Computed values

formula & symmetry & functional & remark & result \\
\hline
rhombohedral Cd₂Zn₂S₃Te & R3m & SOGGA & - & unit cell volume (hexagonal axes) 567.3 Å³; number of formula units Z 3; volume per atom 23.64 Å³ \\
orthorhombic AlSnF₅ & Immm & r2SCAN+rVV10 & - & unit cell volume 205.8 Å³; number of atoms in the cell 14; volume per atom 14.70 Å³ \\
Nb2ReAl & Fm-3m & DFT (PBEsol) & - & cell volume V (Z = 4) 257.9 Å³; volume per atom 16.12 Å³ \\
monoclinic BiScO₄ & P2/c & DFT (r2SCAN) & - & conventional cell volume (Z = 2) 174.0 Å³ \\
trigonal MoVC₂ & P3̄m1 & DFT (PBE) & - & unit cell volume 40.05 Å³; number of atoms in the cell 4 \\
CuGe2P3 & Cm & hybrid DFT (HSE06) & - & unit cell volume (12 atoms) 230.9 Å³ \\
KNbO3 & Pm-3m & PET-MAD-S 1.6+D3(BJ) (machine-learned potential) & - & unit cell volume (Z = 1) 63.49 Å³ \\
Pd9AgAu2 & P-3m1 & r2SCAN+SOC & - & cell volume V (Z = 1) 185.7 Å³ \\
orthorhombic AuSn & Fddd & DFT (r2SCAN) & - & unit-cell volume 720.6 Å³; number of atoms in the cell 32 \\
tetragonal Ba₂CuSe₃ & P4/nmm & DFT (r2SCAN) & - & cell volume V 1407 Å³; number of atoms in the cell 48 \\
orthorhombic ScZrNO₂ & Imma & DFT (r2SCAN) & - & conventional cell volume (Z = 4) 248.9 Å³; volume per atom 12.44 Å³ \\
trigonal FeCo₄Al & P3m1 & DFT (r2SCAN) & - & unit cell volume 68.04 Å³; number of atoms in the cell 6 \\
trigonal SrGaNpO₆ & P3̄1c & DFT (r2SCAN) & - & unit cell volume (18 atoms) 262.4 Å³; volume per atom 14.58 Å³ \\
cubic TiPdZnAl & F4̄3m & SevenNet-l3i5 (machine-learned potential) & - & unit cell volume (16 atoms) 243.2 Å³ \\
Cs2Hg3I8 & Cm & RPBE & it relaxed far from the starting structure & unit-cell volume (26 atoms) 1638 Å³ \\
Ti2Ta3Mo4 & I4/mmm & DFT (r2SCAN) & - & unit cell volume (Z = 2) 299.0 Å³ \\
monoclinic Ge₂SSe & Pm & DFT (LDA) & - & cell volume V (16 atoms) 327.6 Å³ \\
rhombohedral CoNiSi₄ & R3̄m & GFN1-xTB (tight binding) & - & unit cell volume (hexagonal axes, 36 atoms) 511.6 Å³ \\
trigonal Ag₂Al₃ & P3̄m1 & DFT (r2SCAN) & - & unit cell volume (5 atoms) 88.25 Å³ \\
rhombohedral Mg₂GeSiO₆ & R3 & rigid-ion Morse (force field) & - & volume of the unit cell (hexagonal axes) 287.4 Å³; number of atoms in the cell 30 \\
tetragonal CdZnS₂ & P4̄m2 & RPBE & - & cell volume V (4 atoms) 95.14 Å³ \\
triclinic Zn₂Cd₃Hg₃Se₂Te₆ & P1 & MACE-MPA-0 (machine-learned potential) & - & volume of the conventional unit cell 534.6 Å³; number of formula units Z 1 \\
trigonal B₂NP & P3̄m1 & DFT (LDA) & - & unit cell volume 30.02 Å³; number of formula units Z 1 \\
hexagonal WVN₂ & P6̄ & PET-MAD-S 1.6 (machine-learned potential) & - & unit-cell volume (12 atoms) 112.6 Å³; volume per atom 9.386 Å³ \\
trigonal Pb₅Ge₄Si₃ & P3m1 & r2SCAN+SOC & - & unit cell volume 344.0 Å³; number of atoms in the cell 12 \\
Ta6CN5 & P2/m & DFT (r2SCAN) & - & cell volume V (12 atoms) 129.6 Å³ \\
tetragonal LiIn₅Te₈ & P4̄2m & r2SCAN+rVV10 & - & unit cell volume 489.0 Å³; number of atoms in the cell 14; volume per atom 34.93 Å³ \\
rhombohedral WTi₂MoC₄ & R3m & MACE-MPA-0 (machine-learned potential) & - & cell volume V (hexagonal axes) 246.5 Å³; number of formula units Z 3 \\
MgTa2O6 & P42/mnm & PBE+D3 & - & cell volume 207.2 Å³; number of formula units Z 2 \\
CoAgCu3 & Imm2 & MACE-MPA-0 (machine-learned potential) & - & unit cell volume 130.8 Å³; number of formula units Z 2 \\
rhombohedral Pb₃Mg₂S₅ & R3m & rev-vdW-DF2 & - & unit cell volume (hexagonal axes) 774.6 Å³; number of atoms in the cell 30 \\
tetragonal MoMnCo₂ & P4₂/mmc & DFT (r2SCAN) & - & conventional cell volume 99.60 Å³; number of atoms in the cell 8 \\